Na2AgBi (Cmcm)
functional: r²SCAN+rVV10
E_f: -0.34 eV/atom

PtC6N4H12Cl2 (P-1)
functional: r²SCAN+rVV10
∂Eg/∂p: -33.6 meV/GPa
computed V(dE_g/dV): 0.39 eV
computed direct band gap deformation potential ∂Eg,dir/∂ln V: -0.02 eV
bulk modulus: 11.5 GPa

Mo3Te4Se2 (P-6m2)
functional: r²SCAN+rVV10
atomic volume: 24.7 A^3/atom

FeNi(100) [P4/mmm]/CrSb(10-10) [P63/mmc], lattice match 2
functional: r²SCAN+rVV10
work of separation: 2.62 J m-2
shortest interatomic distance across the interface: 2.37 Å
contact potential difference Φ(film) − Φ(substrate): -0.560 eV

LuAlO3 (I4/mcm)
functional: DFT-HSE06
computed band gap: 5.68 eV

glassy WBN (atomic ratio W:B:N = 56:10:34)
functional: DFT-r2SCAN
remark: a learned potential made the glass; this method failed its lab check
thermal conductivity at 100 K: 1.38 W/m-K
thermal conductivity at 150 K: 1.93 W/m-K
thermal conductivity at 200 K: 2.45 W/m-K
thermal conductivity at 250 K: 2.96 W/m-K
thermal conductivity at 400 K: 4.51 W/m-K
thermal conductivity at 500 K: 5.59 W/m-K

PbCd4S3Se2 (C2/m)
functional: DFT-PBEsol
computed band gap: 0.21 eV

Sr3Au4In2Ga2 (P-3m1)
functional: DFT-r2SCAN
interband imaginary permittivity ε″ at 0.5 eV: 48
interband imaginary permittivity ε″ at 0.75 eV: 19
interband imaginary permittivity ε″ at 1 eV: 16
interband imaginary permittivity ε″ at 1.25 eV: 19
interband imaginary permittivity ε″ at 1.5 eV: 20
interband imaginary permittivity ε″ at 2 eV: 13